Simulation summary

Pd4BiAs3 (space group Imm2); anisotropic Eliashberg theory in PBEsol; superconducting critical temperature T<sub>c</sub> (anisotropic Migdal–Eliashberg): 0.7 K
CsCl-type MgTl; anisotropic Eliashberg theory in PBEsol; superconducting critical temperature T<sub>c</sub> (anisotropic Migdal–Eliashberg): 1.7 K [lab value: superconducting temperature 2.7 K (half of normal resistance lost)]